First-principles data

[r2SCAN with HSE06 band edges] CaSnO3 (Pnma), Ca on Sn's site (remark: further charges may be stable): PL FWHM (300 K, electron capture, initial charge -1) = 0.67 eV
[r2SCAN with HSE06 band edges] CdGeN2 (I-42d), N monovacancy: PL FWHM (300 K, electron capture, initial charge +2) = 0.41 eV
[r2SCAN+rVV10 with HSE06 band edges] Sc3GaTe6 (Cmc21), Ga-on-Te antisite defect, site at 0 0.46 0.8, multiplicity 4, Wyckoff letter a (remark: further charges may be stable): emission bandwidth at room temperature for hole capture by a center of charge 0 = 0.33 eV
[r2SCAN with HSE06 band edges] Li3SbO4 (P2/c), F dopant on an O site, Wyckoff position 4g (0.26, 0.14, 0.02): emission bandwidth at room temperature for hole capture by a center of charge -1 = 0.76 eV
[r2SCAN+rVV10 with HSE06 band edges] defect chalcopyrite CdAl2Te4 (I-4), interstitial Te (remark: further charges may be stable): PL FWHM (300 K, electron capture, initial charge +1) = 0.34 eV
[r2SCAN with HSE06 band edges] BiB3O6 (Pca21), Bi vacancy (remark: further charges may be stable): PL FWHM (300 K, electron capture, initial charge -2) = 0.85 eV
[r2SCAN with HSE06 band edges] Ta2O5 (Cm), Cl dopant on an O site, site at 0.59 0 0.37, multiplicity 2, Wyckoff letter a (remark: further charges may be stable): emission bandwidth at room temperature for hole capture by a center of charge 0 = 0.64 eV
[r2SCAN with HSE06 band edges] cubic Y2O3 (Ia-3), P on O's site (remark: further charges may be stable): emission bandwidth at room temperature for hole capture by a center of charge -1 = 0.59 eV
[r2SCAN+rVV10 with HSE06 band edges] Sr3AlP3 (Cmce), Li dopant on a Sr site, site (0, 0.17, 0.15), multiplicity 8, Wyckoff letter f (remark: further charges may be stable): PL FWHM (300 K, electron capture, initial charge 0) = 0.32 eV
[r2SCAN with HSE06 band edges] Sr6ZrO8 (Fm-3m), Al dopant on a Zr site (remark: further charges may be stable): PL FWHM (300 K, electron capture, initial charge 0) = 0.69 eV
[HSE] Al7BN8 (Cm), As at an interstitial site: emission bandwidth at room temperature for hole capture by a center of charge 0 = 0.71 eV
[r2SCAN with HSE06 band edges] Li4WO5 (P-1), Nb dopant on a W site: PL FWHM (300 K, electron capture, initial charge 0) = 0.78 eV
[r2SCAN with HSE06 band edges] spinel Mg2SiO4, Si-on-Mg antisite defect: emission bandwidth at room temperature for hole capture by a center of charge 0 = 0.92 eV
[r2SCAN with HSE06 band edges] Li4SeO5 (C2/c), Fe on Li's site, site 8f at 0.2 0.34 0.15 (remark: further charges may be stable): PL FWHM (300 K, electron capture, initial charge +2) = 0.61 eV
[r2SCAN+rVV10 with HSE06 band edges] Rb3Ac2BiS6 (C2/m), Ac on Rb's site, site 4g at 0 0.33 0 (remark: further charges may be stable): emission bandwidth at room temperature for hole capture by a center of charge +1 = 0.54 eV
[r2SCAN with HSE06 band edges] Hf3N4 (C2/m), P dopant on a N site, Wyckoff position 4i (0.38, 0, 0.11) (remark: further charges may be stable): PL FWHM (300 K, electron capture, initial charge +1) = 0.41 eV